{"compound": "SnO2–HfO2 glass (71 mol% SnO2, 29 mol% HfO2)", "method": "r2SCAN+rVV10", "remark": "a learned potential made the glass", "vibrational entropy S_vib at 300 K [k_B per atom]": 2.38, "E_ZPE [meV atom⁻¹]": 68.6}